Calculated properties

* 15R-SiC (R3m, #160), substitutional As impurity at the Si site (AsSi), Wyckoff position 3a at (0, 0, 0.27), chemical potentials most favourable to the defect: r2SCAN with HSE06 band edges formation energy E_f of the defect with charge +1 for a Fermi level at the top of the valence band 0.10 eV, formation energy E_f of the defect with charge 0 for a Fermi level at the top of the valence band 2.90 eV
* MgBa2C6O6N6 (R-3, #148), substitutional Li impurity at the Mg site (LiMg), host decomposition products as atomic reservoirs: r2SCAN with HSE06 band edges (remark: further charges may be stable) formation energy E_f of the defect with charge 0 for a Fermi level at the top of the valence band 2.76 eV, formation energy E_f of the defect with charge -1 for a Fermi level at the top of the valence band 3.67 eV
* AlScCO (P6_3mc, #186), substitutional B impurity at the C site (BC), in the growth limit that most favours this defect: r2SCAN with HSE06 band edges formation energy E_f of the defect with charge +1 for a Fermi level at the top of the valence band 1.88 eV, formation energy E_f of the defect with charge 0 for a Fermi level at the top of the valence band 2.12 eV, formation energy E_f of the defect with charge -1 for a Fermi level at the top of the valence band 2.96 eV
* InGeTe3 (R-3, #148), substitutional F impurity at the Te site (FTe), in the growth limit that most favours this defect: r2SCAN+rVV10 with HSE06 band edges formation energy E_f of the defect with charge +1 for a Fermi level at the top of the valence band 0.38 eV, formation energy E_f of the defect with charge -1 for a Fermi level at the top of the valence band 1.73 eV
* ZrO2 (Pca21), S on O's site, site 4a at 0.13 0.43 0.36, in the growth that favours it most: r2SCAN with HSE06 band edges formation energy E_f of the defect with charge -3 for a Fermi level at the top of the valence band 17.84 eV, formation energy E_f of the defect with charge -4 for a Fermi level at the top of the valence band 23.93 eV
* Y2(CO3)3 (I213), N on O's site, site 24c at 0.0 0.37 0.27, in the growth that favours it most: r2SCAN with HSE06 band edges formation energy E_f of the defect with charge +3 for a Fermi level at the top of the valence band -0.89 eV, formation energy E_f of the defect with charge 0 for a Fermi level at the top of the valence band 3.42 eV, formation energy E_f of the defect with charge -1 for a Fermi level at the top of the valence band 6.62 eV
* MgSrSi (Pnma, #62), substitutional Tm impurity at the Sr site (TmSr), in the growth limit that most favours this defect: r2SCAN with HSE06 band edges formation energy E_f of the defect with charge +1 for a Fermi level at the top of the valence band 0.51 eV, formation energy E_f of the defect with charge 0 for a Fermi level at the top of the valence band 0.85 eV
* AlIn3Sb4 (P-43m, #215), In antisite on the Al site (InAl), in the growth limit that most favours this defect: r2SCAN+rVV10 with HSE06 band edges formation energy E_f of the defect with charge 0 for a Fermi level at the top of the valence band -0.08 eV
* ZnSr2S3 (Pnma, #62), Zn antisite on the S site (ZnS), 4c site at fractional coordinates (0.01, 0.25, 0.4), growth optimized for forming this defect: r2SCAN with HSE06 band edges formation energy E_f of the defect with charge +2 for a Fermi level at the top of the valence band -0.91 eV, formation energy E_f of the defect with charge +1 for a Fermi level at the top of the valence band 0.54 eV, formation energy E_f of the defect with charge 0 for a Fermi level at the top of the valence band 2.51 eV, formation energy E_f of the defect with charge -1 for a Fermi level at the top of the valence band 5.32 eV, formation energy E_f of the defect with charge -2 for a Fermi level at the top of the valence band 8.20 eV, formation energy E_f of the defect with charge -3 for a Fermi level at the top of the valence band 11.65 eV
* Cd3HgTe4 (I-42m, #121), substitutional In impurity at the Cd site (InCd), 2b site (0, 0, 0.5), under growth conditions most favorable to the defect: r2SCAN+rVV10 with HSE06 band edges formation energy E_f of the defect with charge +1 for a Fermi level at the top of the valence band -0.58 eV, formation energy E_f of the defect with charge 0 for a Fermi level at the top of the valence band 0.56 eV
* delafossite InCuO2 (R-3m, #166), H interstitial (H_i), in the growth limit that most favours this defect: r2SCAN with HSE06 band edges (remark: further charges may be stable) formation energy E_f of the defect with charge +1 for a Fermi level at the top of the valence band 0.52 eV, formation energy E_f of the defect with charge -1 for a Fermi level at the top of the valence band 4.15 eV
* WSrBa2O6 (C2/m, #12), substitutional F impurity at the O site (FO), 4i, frac. coords. 0.28 0 0.21, growth conditions minimizing the defect's E_form: r2SCAN with HSE06 band edges (remark: further charges may be stable) formation energy E_f of the defect with charge +1 for a Fermi level at the top of the valence band -2.88 eV, formation energy E_f of the defect with charge 0 for a Fermi level at the top of the valence band 0.88 eV
* Au2O7Se2 (Pba2, #32), Au self-interstitial (Au_i), host decomposition products as atomic reservoirs: r2SCAN+rVV10 with HSE06 band edges formation energy E_f of the defect with charge +1 for a Fermi level at the top of the valence band 0.07 eV, formation energy E_f of the defect with charge 0 for a Fermi level at the top of the valence band 2.33 eV, formation energy E_f of the defect with charge -1 for a Fermi level at the top of the valence band 5.01 eV
* SrGaTaO5 (C2/c), Ti on Ta's site, in the growth that favours it most: r2SCAN with HSE06 band edges formation energy E_f of the defect with charge +1 for a Fermi level at the top of the valence band 0.60 eV, formation energy E_f of the defect with charge 0 for a Fermi level at the top of the valence band 1.96 eV, formation energy E_f of the defect with charge -1 for a Fermi level at the top of the valence band 3.08 eV, formation energy E_f of the defect with charge -2 for a Fermi level at the top of the valence band 8.17 eV
* NbO5As (P4/n, #85), substitutional F impurity at the O site (FO), 2c site at fractional coordinates (0.25, 0.25, 0.73), growth optimized for forming this defect: r2SCAN with HSE06 band edges (remark: further charges may be stable) formation energy E_f of the defect with charge +1 for a Fermi level at the top of the valence band -2.82 eV, formation energy E_f of the defect with charge 0 for a Fermi level at the top of the valence band 1.20 eV
* BS2 (P2_1/c, #14), S monovacancy (VS), 4e site at (0.39, 0.74, 0.78), most favorable growth conditions for the defect: r2SCAN+rVV10 with HSE06 band edges formation energy E_f of the defect with charge 0 for a Fermi level at the top of the valence band 0.87 eV, formation energy E_f of the defect with charge -1 for a Fermi level at the top of the valence band 4.35 eV